r2SCAN+rVV10 predicts that monoclinic C₆H₄Cl₈N₂P₄ in P2₁/c has a V_zz at the N nucleus of -8.10 ×10²¹ V/m², an asymmetry parameter η of the N EFG tensor of 0.17, an absolute value of eQV_zz/h at the nitrogen nucleus of 4.00 MHz and a highest-frequency N NQR line of 3.17 MHz.

r2SCAN meta-GGA gives tetragonal Sc₂V₂Ge₂N in I4/mmm a V_zz at the N nucleus of 0.89 ×10²¹ V/m², an asymmetry parameter η of the N EFG tensor of 0.22, an absolute value of eQV_zz/h at the nitrogen nucleus of 0.440 MHz and a highest-frequency N NQR line of 0.353 MHz.

r2SCAN meta-GGA predicts that cubic CuFeCr₄Se₄S₄ in F4̄3m has a V_zz at the Se nucleus of 3.42 ×10²¹ V/m², an asymmetry parameter η of the Se EFG tensor of 0.00, a V_zz at the S nucleus of 1.39 ×10²¹ V/m², an asymmetry parameter η of the S EFG tensor of 0.00, an absolute value of eQV_zz/h at the sulfur nucleus of 2.33 MHz and a highest-frequency S NQR line of 1.16 MHz.

r2SCAN meta-GGA predicts that orthorhombic LaY₂Pd₂AgIn₃ in Amm2 has a V_zz at the La nucleus of 2.26 ×10²¹ V/m², an asymmetry parameter η of the La EFG tensor of 0.19, an absolute value of eQV_zz/h at the lanthanum nucleus of 11.3 MHz, a highest-frequency La NQR line of 2.40 MHz, a V_zz at the Y nucleus of 2.99 ×10²¹ V/m² and an asymmetry parameter η of the Y EFG tensor of 0.31.